DFT (r2SCAN) predicts that TiSn2O4 (P42/mbc) has a nearest-neighbour Ti–O distance of 1.97 Å and a nearest-neighbour Sn–O distance of 2.10 Å.